DFT results

Calculations on Ti$_{2}$C (R-3m, No. 166) with r²SCAN yield a unit cell volume (hexagonal axes) of 118.7 Å³ and a number of formula units Z of 3.
With GGA-PBEsol, we obtain for CsCl-type IrLu a unit cell volume of 36.44 Å³ and a number of formula units Z of 1.
With r²SCAN, we obtain for BiKSe$_{2}$ (R3m, No. 160) a unit cell volume (hexagonal axes) of 369.5 Å³ and a number of atoms in the cell of 12.
Calculations on Zn$_{3}$AuPt$_{2}$ (P4/mmm, No. 123) with MS0 yield a unit cell volume of 85.39 Å³ and a number of formula units Z of 1.
With GGA-PBEsol, we obtain for Pd5SnGe (P4/mmm) a unit cell volume of 110.7 Å³ and a number of atoms in the cell of 7.
Calculations on C15 Mo$_{2}$Hf with r2SCANh yield a unit cell volume (Z = 8) of 427.7 Å³.
With SCAN, we obtain for body-centered tetragonal Ga a unit cell volume (2 atoms) of 34.81 Å³.
With HISS, we obtain for Nb$_{2}$SrBaO$_{6}$ (Fm-3m, No. 225) a unit cell volume of 527.5 Å³ and a number of formula units Z of 4.
Calculations on L12 Fe3Ga (Pm-3m) with GGA-PBEsol yield a unit cell volume (4 atoms) of 46.68 Å³.
Calculations on Cd$_{2}$Cu$_{2}$O$_{5}$ (P2/c, No. 13) with r²SCAN yield a unit cell volume (36 atoms) of 439.6 Å³ and a volume per atom of 12.21 Å³.
With GGA-PBE, we obtain for PdNaKF$_{4}$ (Fmm2, No. 42) a unit cell volume of 468.3 Å³ and a number of atoms in the cell of 28.
With r2SCAN+U, we obtain for CuMg2V2O8 (P21/c) a unit cell volume (Z = 2) of 287.3 Å³ and a volume per atom of 11.05 Å³.
Calculations on Ruddlesden-Popper Sr3Cr2O7 (I4/mmm) with r²SCAN yield a unit cell volume of 290.9 Å³, a number of atoms in the cell of 24 and a volume per atom of 12.12 Å³.
With MACE-MPA-0 (machine-learned potential), we obtain for η-AuSn4 (Ccce) a unit cell volume (Z = 4) of 524.1 Å³.
Calculations on Y4NiAg3 (P4/mmm) with r²SCAN yield a unit cell volume of 180.8 Å³ and a number of atoms in the cell of 8.
Calculations on Nb$_{2}$ZrN (P4/nmm, No. 129) with MACE-MPA-0 (machine-learned potential) yield a unit cell volume (Z = 2) of 123.9 Å³.
With rev-vdW-DF2, we obtain for NbSSe (P3m1, No. 156) a unit cell volume (Z = 3) of 184.1 Å³.
Calculations on AlB$_{3}$Sb$_{3}$As (Pm, No. 6) with GGA-PBEsol yield a unit cell volume of 152.9 Å³, a number of formula units Z of 1 and a volume per atom of 19.12 Å³.
With HSE12s, we obtain for Zn$_{6}$CuRuSr$_{2}$ (C2/m, No. 12) a unit cell volume (20 atoms) of 429.4 Å³ and a volume per atom of 21.47 Å³.
With r²SCAN, we obtain for double perovskite HfMgLa$_{2}$O$_{6}$ a unit cell volume of 263.0 Å³, a number of atoms in the cell of 20 and a volume per atom of 13.15 Å³.
Calculations on Cu$_{3}$AgPd$_{2}$ (P4/mmm, No. 123) with r²SCAN yield a unit cell volume (6 atoms) of 81.47 Å³ and a volume per atom of 13.58 Å³.
Calculations on SnMgLi$_{2}$ (Fm-3m, No. 225) with r²SCAN yield a unit cell volume (16 atoms) of 293.4 Å³.
With MS0, we obtain for Li$_{2}$Pt$_{3}$ (P-3m1, No. 164) a unit cell volume of 67.81 Å³, a number of atoms in the cell of 5 and a volume per atom of 13.56 Å³.
With r2SCAN+U, we obtain for Mn$_{3}$Tl$_{9}$LiF$_{24}$ (P4/mmm, No. 123) a unit cell volume (Z = 1) of 609.4 Å³.
Calculations on CsSb (P3121) with HSEsol yield a unit cell volume of 290.5 Å³, a number of formula units Z of 3 and a volume per atom of 48.42 Å³.
Calculations on PtMg$_{2}$Ba (Cmcm, No. 63) with r2SCAN+rVV10 yield a unit cell volume (Z = 4) of 422.1 Å³.
With GGA-PBE, we obtain for matlockite-type PbIF a unit cell volume (6 atoms) of 183.4 Å³ and a volume per atom of 30.57 Å³.
With r²SCAN, we obtain for Ba2MnZn2As2O2 (I4/mmm) a unit cell volume of 347.9 Å³ and a number of formula units Z of 2.
Calculations on Na$_{2}$GeN$_{2}$ (I4/mmm, No. 139) with GGA-PBEsol yield a unit cell volume (10 atoms) of 161.8 Å³.
Calculations on C15 Pt$_{2}$Na with r²SCAN yield a unit cell volume of 425.6 Å³ and a number of atoms in the cell of 24.
Calculations on Al$_{2}$GaP$_{3}$ (P3m1, No. 156) with PET-OMat-S (machine-learned potential) yield a unit cell volume of 125.3 Å³ and a number of formula units Z of 1.
Calculations on NbPbSe$_{3}$ (Pma2, No. 28) with r²SCAN yield a unit cell volume of 530.6 Å³ and a number of atoms in the cell of 20.